Computed values

1. HfZrNb2O8 [P2/m]: MACE-MPA-0 (machine-learned potential) unit cell volume 130.5 Å³, number of atoms in the cell 12
2. orthorhombic Ag$_{4}$AlO$_{6}$V [#22]: PET-OMat-S (machine-learned potential) cell volume V (96 atoms) 1203 Å³
3. BiNbBr8 [C2/m]: LDA unit-cell volume 560.6 Å³, number of formula units Z 2
4. rhombohedral ordered Al$_{0.5}$InGa$_{0.5}$O$_{3}$ [#146]: GGA-PBE volume of the unit cell (hexagonal axes, 30 atoms) 331.2 Å³, volume per atom 11.04 Å³
5. Mn5Si3-type pentaniobium trisilicide: SevenNet-l3i5 (machine-learned potential) unit cell volume 263.7 Å³, number of atoms in the cell 16
6. trigonal NiO$_{8}$RbRe$_{2}$ [#147]: PBE+U volume of the unit cell (12 atoms) 216.0 Å³, volume per atom 18.00 Å³
7. tetragonal BiBrCl$_{5}$Cs$_{2}$In [#107]: PET-OMat-S (machine-learned potential) volume of the unit cell 787.4 Å³, number of formula units Z 2, volume per atom 39.37 Å³
8. orthorhombic GePtSi$_{2}$Sr [#42]: TPSS volume of the unit cell 386.9 Å³, number of formula units Z 4, volume per atom 19.35 Å³
9. orthorhombic KNaSiF$_{6}$ (potassium sodium hexafluorosilicate) [#62]: r²SCAN cell volume V 484.2 Å³, number of atoms in the cell 36, volume per atom 13.45 Å³
10. rhombohedral BaH$_{6}$Pb [#166]: GGA-PBE volume of the conventional unit cell (hexagonal axes) 338.4 Å³, number of formula units Z 3
11. rhombohedral HgSe (mercury selenide) [#160]: PET-MAD-S 1.6 (machine-learned potential) unit cell volume (hexagonal axes, 36 atoms) 1074 Å³
12. cubic AlCr$_{4}$Mo [#216]: LDA unit cell volume (Z = 4) 291.7 Å³
13. orthorhombic AlMnNi$_{4}$ [#63]: r²SCAN conventional cell volume 271.7 Å³, number of atoms in the cell 24
14. orthorhombic AlGaNP [#25]: GGA-PBE cell volume (Z = 1) 62.05 Å³
15. tetragonal GePtSiTa$_{2}$ [#87]: GGA-PBEsol cell volume V 612.9 Å³, number of atoms in the cell 40, volume per atom 15.32 Å³
16. tetragonal NbAs (niobium arsenide) [#109]: HSE volume of the conventional unit cell (8 atoms) 138.0 Å³